r²SCAN predicts that TiScN (space group R-3m, rhombohedral) has a conventional cell volume (hexagonal axes) of 254.0 Å³, a number of atoms in the cell of 18 and a volume per atom of 14.11 Å³.
GFN1-xTB (tight binding) predicts that Ti5HfC4 (space group P3m1, trigonal) has a conventional cell volume of 127.1 Å³ and a number of atoms in the cell of 10.
r2SCAN+rVV10 predicts that Rh2Mg (space group P63/mmc, hexagonal) has a volume of the unit cell (Z = 4) of 186.7 Å³.
HISS predicts that BaSr3Cu4Sb4 (space group C2/m) has a unit-cell volume (24 atoms) of 649.2 Å³.
DFT-LDA predicts that Al2SnCuS5 (space group P3m1, trigonal) has a unit cell volume of 158.8 Å³, a number of formula units Z of 1 and a volume per atom of 17.64 Å³.
DFT-LDA gives Sc4As3P (space group Pm-3m, cubic) a unit cell volume (8 atoms) of 150.8 Å³ and a volume per atom of 18.85 Å³.
MACE-MPA-0 (machine-learned potential) gives Au2HgPbTe4 (space group I-42m) a cell volume of 572.0 Å³ and a number of atoms in the cell of 16.
r2SCAN+U+rVV10 gives V2WO6 (space group P42/mnm) a unit cell volume of 190.4 Å³ and a number of formula units Z of 2.
r2SCAN+rVV10 gives TiCoRbTe3 (space group P21/m, monoclinic) a cell volume V of 350.8 Å³ and a number of atoms in the cell of 12.
PET-OMAD-S (machine-learned potential) predicts that Bi3Sn2Zn2As (space group C2, monoclinic) has a unit cell volume of 502.8 Å³ and a number of atoms in the cell of 16.
rVV10 predicts that NiMo (space group Pmma, orthorhombic) has a volume of the conventional unit cell (4 atoms) of 53.81 Å³ and a volume per atom of 13.45 Å³.
GGA-PBEsol predicts that Nb2TaHfC4 (space group C2/m, monoclinic) has a cell volume of 180.1 Å³, a number of formula units Z of 2 and a volume per atom of 11.26 Å³.
SevenNet-0 (machine-learned potential) predicts that V3B4 (space group C2/m) has a cell volume V (14 atoms) of 119.7 Å³.
PBE0 gives W2CdCaO8 (space group C2/m, monoclinic) a volume of the unit cell of 397.2 Å³ and a number of atoms in the cell of 24.
r²SCAN gives NbHf4C4 (space group I4/m, tetragonal) a unit cell volume of 243.9 Å³ and a number of formula units Z of 2.
GGA-PBEsol predicts that AlB3N4 (space group P-4m2, tetragonal) has a volume of the unit cell of 55.23 Å³ and a number of atoms in the cell of 8.
SevenNet-l3i5 (machine-learned potential) predicts that GaAlNd2O6 (space group R-3, rhombohedral) has a conventional cell volume (hexagonal axes) of 340.8 Å³ and a number of formula units Z of 3.
PBE+U predicts that Fe4Ti2O9 (space group Cc, monoclinic) has a volume of the unit cell of 645.0 Å³, a number of atoms in the cell of 60 and a volume per atom of 10.75 Å³.
r2SCAN+D4 gives P4N4Cl8 (space group P-4, tetragonal) a cell volume V (16 atoms) of 412.2 Å³.
r2SCAN+rVV10 gives Ni3Ti-type Pd3Hf a unit cell volume (16 atoms) of 249.4 Å³.
GGA-PBEsol gives Ga3Al3N4As2 (space group Amm2, orthorhombic) a cell volume V of 354.3 Å³ and a number of atoms in the cell of 24.
r2SCAN+D4 gives MoZrHfTe2 (space group I4mm, tetragonal) a cell volume V of 238.2 Å³, a number of atoms in the cell of 10 and a volume per atom of 23.82 Å³.
GGA-PBEsol gives Cr2CaO5 (space group P21/m, monoclinic) (remark: not the ground state) a unit cell volume of 191.4 Å³ and a number of atoms in the cell of 16.
r²SCAN gives D024 Pd3Ti (space group P63/mmc, hexagonal) a cell volume (Z = 4) of 236.3 Å³ and a volume per atom of 14.77 Å³.
GGA-PBEsol gives Ga4N2PSb (space group Cm, monoclinic) a unit-cell volume (Z = 2) of 297.9 Å³.
optB88-vdW predicts that AuHf2 (space group I4/mmm, tetragonal) has a unit cell volume of 122.7 Å³, a number of formula units Z of 2 and a volume per atom of 20.45 Å³.
PET-OMat-S (machine-learned potential) gives Al3NiPt (space group P21/m, monoclinic) a unit cell volume of 151.4 Å³, a number of atoms in the cell of 10 and a volume per atom of 15.14 Å³.
r2SCAN+rVV10 predicts that SnMgLi2Se4 (space group Pmn21, orthorhombic) has a cell volume (Z = 2) of 405.6 Å³.
r²SCAN gives AlZnPdCa (space group R3m, rhombohedral) a unit-cell volume (hexagonal axes, 12 atoms) of 251.8 Å³.
MACE-MPA-0 (machine-learned potential) gives Cu4FeSeS3 (space group Cm, monoclinic) a conventional cell volume (Z = 2) of 315.7 Å³.
r²SCAN gives SnFe8 (space group I4/mmm, tetragonal) (remark: doubtful: it relaxed to a cell whose proportions differ from the given one's by over 8%) a unit cell volume of 233.0 Å³, a number of formula units Z of 2 and a volume per atom of 12.95 Å³.
r²SCAN predicts that Al3Ir3TiHf2Mg3 (space group Imm2, orthorhombic) has a cell volume (Z = 2) of 381.1 Å³.